Calculated properties

| Compound | Functional | Binding energy of the lowest direct exciton [eV] | Energy of the lowest bright exciton [eV] | Refractive index at 589 nm with excitons |
|---|---|---|---|---|
| pyrite-type MgO<sub>2</sub> | HSE06+BSE | 3.447 | 5.444 | 1.749 |